r2SCAN+U gives tetragonal cuprous ferrite in No. 92 a unit cell volume (Z = 4) of 199.0 Å³.